{"formula": "TaMo₂N₃", "sg": "P-6m2", "xc": "GGA-PBE", "cell volume per atom [Å³ per atom]": 10.4}
{"formula": "SrBrO2(ClO2)", "sg": "Cm", "xc": "r²SCAN", "cell volume per atom [Å³ per atom]": 16.8}